| formula | symmetry | theory | remark | net moment [μB/formula unit] |
|---|---|---|---|---|
| GdRh3B2 | P6/mmm | r²SCAN | - | 7.28 |
| LiSc3O4 | I4/mmm | r2SCAN+rVV10 | - | 0.00 |
| Si39C41 | P-4 | r²SCAN | - | 0.00 |
| Ca2ScMoO6 | C2/m | DFT-LDA | doubtful | 0.00 |
| Cd2ZnTe2S | Cmc21 | r2SCAN+rVV10 | - | 0.00 |
| Ir3Be2Si | P-3m1 | r²SCAN | - | 0.00 |
| Na6(PO4)2·H2O | C2/c | r2SCAN+rVV10 | - | 0.00 |
| Ga2SiTe | I-42d | r2SCANh | - | 0.00 |